Computed values

Sn₅Co₂La₄ (space group C2/m) was studied in PBE, where its magnetic moment equals 0.00 μB/formula unit.
RuFe₂Te₃Se₃ (space group P2₁2₁2₁) was studied in r²SCAN+rVV10, where its magnetic moment equals 0.00 μB/formula unit.